Task: estimate the r²SCAN+U result for Ca1 Mo1 O4 Sc1 [Pnma].
Answer: magnetic moment 0.00 μB/atom

Q: What does r²SCAN+rVV10 give for K2PdBr5 [C2/m]?
A: The magnetic moment is 0.00 μB/atom.